Calculated properties

Pt3Co2Fe2 (Cmmm) by r2SCAN → DOS at the Fermi level 0.47 per eV per atom
Sc2TeSe (R-3m) by r2SCAN → DOS at the Fermi level 0.56 per eV per atom
CaCoC2 (Amm2) by r2SCAN → DOS at the Fermi level 0.12 per eV per atom
PdRh2V (P4/mmm) by r2SCAN → DOS at the Fermi level 0.94 per eV per atom
Cr2AlTe4 (Fd-3m) by r²SCAN+rVV10 → DOS at the Fermi level 0.34 per eV per atom
V2WMoC3 (Cm) by r2SCAN → DOS at the Fermi level 0.50 per eV per atom
Ti6Si2S (P-62m) by r2SCAN → DOS at the Fermi level 0.65 per eV per atom
Ga3PdNb12 (Pmmm) by r2SCAN → DOS at the Fermi level 1.29 per eV per atom
Al3Cu2Ca4 (C2/m) by r2SCAN → DOS at the Fermi level 0.48 per eV per atom
Pt3Nb13 (Amm2) by r2SCAN → DOS at the Fermi level 0.83 per eV per atom
V3TaSe8 (R-3m) by r²SCAN+rVV10 → DOS at the Fermi level 0.37 per eV per atom
In2Pd8P (P4/mmm) by r2SCAN → DOS at the Fermi level 0.25 per eV per atom